Computed values

DySbO3 (Pnma) was studied in derived from HSE06, and from the study of self-trapping (r2SCAN, with the carrier's self-interaction removed), with any spin-orbit correction (remark: 4f levels left out), where its calculated band gap (including any spin-orbit correction) minus the self-trapped hole level depth equals 2.39 eV.
Zn2(NH2)F3 (C2) was studied in derived from HSE06, and from the study of self-trapping (r2SCAN, with the carrier's self-interaction removed), with any spin-orbit correction, where its calculated band gap (including any spin-orbit correction) minus the self-trapped hole level depth equals 1.93 eV.
Ac2BeO4 (P21/c) was studied in derived from HSE06, and from the study of self-trapping (r2SCAN, with the carrier's self-interaction removed), with any spin-orbit correction, where its calculated band gap (including any spin-orbit correction) minus the self-trapped hole level depth equals 3.58 eV.